Within r2SCAN+rVV10, tetragonal Tl9SbTe6 [I4] is found to have a unit cell volume of 1037 Å³ and a number of atoms in the cell of 32. alpha-Sn [Fd-3m] was studied in LDA, where its volume of the unit cell equals 263.7 Å³ and its number of atoms in the cell equals 8.